Calculations on Sr4InO5 (space group I4) with r²SCAN yield an incompressibility of 90 GPa.
Calculations on Tl<sub>2</sub>Sb<sub>3</sub>Te<sub>6</sub> (space group R-3m) with r2SCAN+rVV10 yield an incompressibility of 35 GPa.